Computed values

optB88-vdW gives YAgSe2 (space group P212121) (remark: doubtful: it includes the strain energy of another functional's geometry) a formation energy from the elements of -1.33 eV per atom. r²SCAN predicts that Ti2AlC (space group R3m) has a formation energy from the elements of -0.77 eV per atom.